Calculated properties

Ba₂YGaTe₅ (Cmc2₁, #36) / r²SCAN+rVV10 / magnetization M 0.00 μB per atom
BaB₂Se₄ (Cccm, #66) / r²SCAN+rVV10 / elastic stiffness C11 127 GPa / elastic stiffness C12 18.5 GPa / elastic stiffness C13 17.7 GPa / elastic stiffness C22 56.5 GPa / elastic stiffness C23 27.3 GPa / elastic stiffness C33 54.5 GPa
amorphous Si₀.₂Ti₀.₈O₂ in contact with SiGe / r²SCAN with hybrid band edges (remark: a learned potential made the glass; this method failed its lab check) / valence band offset (barrier for holes from SiGe into Si0.2Ti0.8O2) 3.614 eV
LiFeAs₂O₇ (C2, #5) / DFT-PBEsol (remark: doubtful) / calculated largest energy gap near the Fermi level 0.539 eV / calculated highest occupied to lowest unoccupied eigenvalue gap 0.539 eV
CaCo₂SiP (I4mm, #107) / DFT (r2SCAN) / calculated Eg 0.00 eV
Mg₄Te₃Se (Pmm2, #25), temperature: 600, bands: hse06, carriers: holes, doping: 19 / strained cells' stresses (r²SCAN+rVV10) / P-wave modulus (AMSET input) 60 GPa
YCoSi2 (Cmcm) / DFT (r2SCAN) / dω_max/dP 5.5 cm-1/GPa / mode Grüneisen parameter of the highest-frequency phonon 1.73 / minimum of −∂ln ωi/∂ln V over modes with ωi ≥ 50 cm-1 1.1 / K0 131 GPa
PbZrO3 (Pba2) / DFT (r2SCAN) / nearest-neighbour Zr–O distance 2.03 Å / nearest-neighbour Pb–O distance 2.33 Å
Zr6RhAu5 (C2/m) / DFT (r2SCAN) / E_form -0.57 eV per atom
Ba₃Pd₄Sn₄ (Immm, #71) / DFT (r2SCAN) / ρλ product along the least favorable axis 41.0 ×10⁻¹⁶ Ω m²
Cs₃Mg₂CdF₉ (P-3m1, #164) / DFT (r2SCAN) / EFG Vzz (Mg) 0.067 ×10²¹ V/m² / electric field gradient asymmetry η at the magnesium nucleus 0.00 / magnitude of e²qQ/h at the Mg site 0.320 MHz / highest pure quadrupole resonance frequency of magnesium 0.096 MHz / EFG Vzz (Cd) -0.97 ×10²¹ V/m² / electric field gradient asymmetry η at the cadmium nucleus 0.00
LiAl₂S₃I (Cm, #8) / DFT-PBEsol / elastic-constant Debye temperature TD 275.8 K